Simulation summary

formula, space group, theory, remark, result
Ta3Ni3IrB2, Amm2, PBE, -, unit cell volume (18 atoms) 221.9 Å³
LiLa3Y3Al3Se14, P3, r2SCAN+rVV10, -, unit cell volume 586.1 Å³; number of atoms in the cell 24
Al7P2As2Sb3, I-4m2, r²SCAN, -, unit cell volume 694.2 Å³; number of formula units Z 2
Nb5Fe4Si4, I4/m, PBE, -, unit cell volume 364.5 Å³; number of atoms in the cell 26; volume per atom 14.02 Å³
CrPtS4, P2/m, rev-vdW-DF2, -, unit cell volume (6 atoms) 104.9 Å³; volume per atom 17.48 Å³
chalcopyrite magnesium silicon phosphide, I-42d, SevenNet-l3i5 (machine-learned potential), -, unit cell volume 339.5 Å³; number of atoms in the cell 16
Cd5SSeTe3, R3m, r2SCAN+D3(BJ)-ATM, -, "unit cell volume (hexagonal axes, 30 atoms) 942.5 Å³"
ScInN2, P-3m1, PET-OMat-S+D3(BJ) (machine-learned potential), -, unit cell volume (12 atoms) 143.6 Å³
thallium, P6_3/mmc, CHGNet 0.3.0 (machine-learned potential), -, unit cell volume (2 atoms) 63.07 Å³; volume per atom 31.53 Å³
antifluorite magnesium plumbide, -, B3LYP, -, unit cell volume (12 atoms) 326.9 Å³
Zr2N, I4_1/amd, MS-PBEl, -, unit cell volume (12 atoms) 197.2 Å³
CoPdF4, Cmmm, PBE, -, unit cell volume (12 atoms) 158.1 Å³
SrGeN2, Cmce, r²SCAN, -, unit cell volume 484.5 Å³; number of atoms in the cell 32
In3Ga4P4As3, R3m, r²SCAN, -, unit cell volume (hexagonal axes) 993.8 Å³; number of atoms in the cell 42; volume per atom 23.66 Å³
Mn3B4, Immm, SCAN, -, unit cell volume 113.1 Å³; number of formula units Z 2
Hf2TiVN4, P4mm, CHGNet 0.3.0 (machine-learned potential), -, unit cell volume 84.78 Å³; number of formula units Z 1
PdAl2, Fm-3m, r²SCAN, -, unit cell volume 205.6 Å³; number of formula units Z 4; volume per atom 17.13 Å³
ZrNb2, Fmmm, PBEsol, doubtful: it relaxed to a cell whose proportions differ from the given one's by over 8%, unit cell volume (Z = 4) 228.1 Å³; volume per atom 19.01 Å³
BiSbTe3, C2/m, PET-OMat-S+D3(BJ) (machine-learned potential), -, unit cell volume (Z = 4) 656.6 Å³
SrLaSi4, P2/c, MACE-MPA-0 (machine-learned potential), -, unit cell volume 264.4 Å³; number of atoms in the cell 12
Mg2NiLi, Fm-3m, HSE06, -, unit cell volume 252.9 Å³; number of formula units Z 4
Cu2AlInTe4, I-4, PET-OMat-S (machine-learned potential), -, unit cell volume 472.7 Å³; number of atoms in the cell 16; volume per atom 29.54 Å³
Ge2Bi2S2Te3, R3m, rev-vdW-DF2, -, unit cell volume (hexagonal axes) 772.3 Å³; number of formula units Z 3; volume per atom 28.60 Å³
CuAlOTe, P4/nmm, r²SCAN, -, unit cell volume (8 atoms) 126.6 Å³